First-principles data

Within DFT-r2SCAN, HfZrGe (I4/mmm) is found to have a magnetic moment per formula unit of 0.00 μB. monoclinic SnPtO4 (P2/c) was studied in DFT-r2SCAN, where its magnetic moment per formula unit equals 0.00 μB. FeGa (Pm-3m) was studied in DFT-r2SCAN, where its magnetic moment per formula unit equals 2.25 μB. Within r²SCAN+rVV10, ScTa2VRu4 (P4/mmm) (remark: another spin order may be lower) is found to have a magnetic moment per formula unit of 1.80 μB. Within DFT-r2SCAN, orthorhombic Be2Ni2CoPa (Cmmm) is found to have a magnetic moment per formula unit of 0.00 μB. Within PBE+U, Cs2MnSn3O9 (P63/mmc) is found to have a magnetic moment per formula unit of 0.00 μB. orthorhombic Am2Cs5S4AtCl8 (Immm) was studied in r²SCAN+rVV10, where its magnetic moment per formula unit equals 0.00 μB. Within DFT-HSE06, orthorhombic SrPH (Pnma) is found to have a magnetic moment per formula unit of 0.00 μB. monoclinic Sc4YCaO8 (P2_1/m) was studied in DFT-r2SCAN, where its magnetic moment per formula unit equals 0.00 μB. tetragonal CrSrLi2O4 (I-42m) was studied in r²SCAN+SOC (remark: other calculations of this phase find no net moment), where its magnetic moment per formula unit equals 2.0 μB. orthorhombic CuHoO3 (Pbcm) was studied in r²SCAN+U (remark: 4f moments left out), where its magnetic moment per formula unit equals 0.00 μB. Na2Sr9Ni4O18 (P321) was studied in DFT-r2SCAN, where its magnetic moment per formula unit equals 0.00 μB.